DFT results

Calculations on rhombohedral Sc6MoO12 (space group #148) with r2SCAN yield a thermal pressure slope ∂P_th/∂T along a at 300 K of 3.9 MPa/K, a compressive thermal stress along b per unit temperature rise in a fixed cell at 300 K of 3.9 MPa/K and a thermal pressure coefficient along the c axis at 300 K of 4.4 MPa/K.

Calculations on chalcopyrite AgGaS2 with r2SCAN yield a thermal pressure slope ∂P_th/∂T along a at 300 K of 1.7 MPa/K, a compressive thermal stress along b per unit temperature rise in a fixed cell at 300 K of 1.7 MPa/K and a thermal pressure coefficient along the c axis at 300 K of 1.2 MPa/K.

With r2SCAN, we obtain for orthorhombic CaNbO3 (space group #62) a thermal pressure slope ∂P_th/∂T along a at 300 K of 3.4 MPa/K, a compressive thermal stress along b per unit temperature rise in a fixed cell at 300 K of 5.0 MPa/K and a thermal pressure coefficient along the c axis at 300 K of 4.6 MPa/K.

Calculations on tetragonal TiTaC2 (space group #123) with r2SCAN yield a thermal pressure slope ∂P_th/∂T along a at 300 K of 5.1 MPa/K, a compressive thermal stress along b per unit temperature rise in a fixed cell at 300 K of 5.1 MPa/K and a thermal pressure coefficient along the c axis at 300 K of 5.1 MPa/K.

Calculations on orthorhombic ZnSeO3 (space group #61) with r2SCAN yield a thermal pressure slope ∂P_th/∂T along a at 300 K of 2.8 MPa/K, a compressive thermal stress along b per unit temperature rise in a fixed cell at 300 K of 1.7 MPa/K and a thermal pressure coefficient along the c axis at 300 K of 1.2 MPa/K.

Calculations on hexagonal Sc5Sn3 (space group #193) with r2SCAN yield a thermal pressure slope ∂P_th/∂T along a at 300 K of 2.6 MPa/K, a compressive thermal stress along b per unit temperature rise in a fixed cell at 300 K of 2.6 MPa/K and a thermal pressure coefficient along the c axis at 300 K of 2.4 MPa/K.

With r2SCAN, we obtain for Sn7GeO16 (space group Immm) a thermal pressure slope ∂P_th/∂T along a at 300 K of 2.2 MPa/K, a compressive thermal stress along b per unit temperature rise in a fixed cell at 300 K of 2.3 MPa/K and a thermal pressure coefficient along the c axis at 300 K of 2.8 MPa/K.

With r2SCAN, we obtain for rhombohedral MgAl10O16 (space group #160) a thermal pressure slope ∂P_th/∂T along a at 300 K of 3.2 MPa/K, a compressive thermal stress along b per unit temperature rise in a fixed cell at 300 K of 3.2 MPa/K and a thermal pressure coefficient along the c axis at 300 K of 2.8 MPa/K.

Calculations on eta-AuSn4 (space group Ccce) with r2SCAN yield a thermal pressure slope ∂P_th/∂T along a at 300 K of 3.9 MPa/K, a compressive thermal stress along b per unit temperature rise in a fixed cell at 300 K of 3.2 MPa/K and a thermal pressure coefficient along the c axis at 300 K of 3.7 MPa/K.

With r2SCAN, we obtain for orthorhombic LaLuO3 a thermal pressure slope ∂P_th/∂T along a at 300 K of 3.1 MPa/K, a compressive thermal stress along b per unit temperature rise in a fixed cell at 300 K of 3.0 MPa/K and a thermal pressure coefficient along the c axis at 300 K of 4.2 MPa/K.

With r2SCAN, we obtain for AlB2-type ZrB2 (space group #191) a thermal pressure slope ∂P_th/∂T along a at 300 K of 3.5 MPa/K, a compressive thermal stress along b per unit temperature rise in a fixed cell at 300 K of 3.5 MPa/K and a thermal pressure coefficient along the c axis at 300 K of 3.6 MPa/K.

With r2SCAN, we obtain for tetragonal Y2MgCu2 (space group #127) a thermal pressure slope ∂P_th/∂T along a at 300 K of 2.5 MPa/K, a compressive thermal stress along b per unit temperature rise in a fixed cell at 300 K of 2.5 MPa/K and a thermal pressure coefficient along the c axis at 300 K of 2.9 MPa/K.